Computed values

Q: What does r2SCAN give for monoclinic F6 Li1 Sc1 Sr1 (C2)?
A: The cell volume (36 atoms) is 488.2 Å³.